Computed values

Q: What does r2SCAN+U give for the iron scandium oxide Fe3ScO6 in Ia-3?
A: The net magnetization μ₀M with unconstrained spin directions is 0.00 T and the EFM − E_min (minimum over collinear and non-collinear orders) is 112 meV per magnetic atom.

Task: estimate the HSE06 result for Sc8CoIr intermetallic in P-1.
Answer: formation enthalpy -0.29 eV per atom

Q: What does r²SCAN give for LaAl3 intermetallic in Cmcm?
A: The volume per atom is 22.6 Å^3/atom.

Q: What does r²SCAN give for Sr2CuGa7 intermetallic in P-4m2?
A: The interband part of Im ε(ω) at a photon energy of 3 eV is 18 and the interband part of Im ε(ω) at a photon energy of 5 eV is 6.5.

Q: What does GFN1-xTB (tight binding) give for ordered Ge1.25Si1.75C in Pm (at a pressure of 10 GPa)?
A: The volume per atom is 15.5 Å^3/atom.

Task: estimate the r²SCAN result for ScZr2NiCu2In3 in Amm2.
Answer: Sc 3d orbital occupancy per atom 1.9, centroid of the occupied Sc 3d PDOS (EF = 0) -1.83 eV, Zr 4d orbital occupancy per atom 3.1, centroid of the occupied Zr 4d PDOS (EF = 0) -1.94 eV, Ni 3d orbital occupancy per atom 8.9 and centroid of the occupied Ni 3d PDOS (EF = 0) -1.94 eV

Task: estimate the r²SCAN result for La3Mg3Ru2 in C2/m.
Answer: bare conduction-electron plasma energy Ep 3.09 eV, lowest unscreened intraband plasma energy over electric-field directions 2.46 eV, energy of the lowest-lying plasmon 12.94 eV, LSPR quality factor −ε′/ε″ (λ = 633 nm) 0.07, total solar absorptance of an opaque surface 43 % and visible transmittance T_vis at a film thickness of 10 nm 25 %

Q: What does GGA-PBEsol give for Cu2Mn2TeO6 in C2/m (remark: not the ground state)?
A: The volume per atom is 13.7 Å^3/atom.

Task: estimate the r²SCAN result for RuCu3 intermetallic in Pmmm.
Answer: bulk resistivity at room temperature 13.4 μΩ-cm

Task: estimate the r2SCAN+rVV10 result for the 189Os Mössbauer spectrum of Os2OCl8 in C2/m.
Answer: osmium isomer shift δIS (rel. to Ir-189 source) 0.11 mm/s

Task: estimate the DD-RSH-CAM result for ordered PtSn0.5Ge0.5O in Pc (1:1 superlattice).
Answer: computed energy band gap 1.23 eV

Q: What does r²SCAN give for skutterudite IrP3 in Im-3?
A: The ∂Eg/∂p is -9.4 meV/GPa, the computed bandgap volume deformation potential αV is 1.72 eV, the computed direct-gap volume deformation potential aV is 1.50 eV and the bulk modulus of elasticity is 183 GPa.

Q: What does GGA-PBEsol give for YWC2 in Pnma?
A: The volume per atom is 12.7 Å^3/atom.

Q: What does r2SCAN+rVV10 with HSE06 band edges give for the H vacancy in Dy(H2PO2)3 in C2/m (8j, frac. coords. 0.24 0.19 0.87) (remark: By its imaginary polar vibration the perfect crystal would distort at 0 K, and these numbers are for the undistorted form; 4f levels left out)?
A: The (+/0) level relative to the valence band maximum is 2.82 eV, the (+/0) level's depth below the conduction band minimum is 3.91 eV, the (0/−) level relative to the valence band maximum is 3.89 eV and the (0/−) level's depth below the conduction band minimum is 2.84 eV.

Q: What does r2SCAN+D3(BJ) give for ordered AgBr1.5Cl0.5 in Pm?
A: The volume per atom is 26.6 Å^3/atom.

Q: What does r²SCAN give for a pair made of a P dopant on a Ge site and a Ga dopant on a Si site in zinc-blende Si0.5Ge0.5 (alloy with ordered site occupancy)?
A: The Eb (Ga_Si (q = -1) + P_Ge (q = +1) -> (Ga_Si–P_Ge) (q = 0), > 0 is attractive) is 0.66 eV.